DFT results

Crystal, Space group, System, Functional, Result
HfTaN, P3m1, -, PBEsol, lowest zone-center optical phonon frequency (negative if imaginary) 108.5 1/cm; phonon-induced electrical resistivity parallel to the basal plane at 300 K 25.18 μΩ cm; phonon-limited resistivity along the c axis at 300 K 15.69 μΩ cm; λe-ph 0.220; electron mean free path at 300 K 12.54 nm
CoFe2Ge, P4/mmm, -1% biaxial strain in the (100) plane, PBEsol, lowest zone-center optical phonon frequency (negative if imaginary) 157.1 1/cm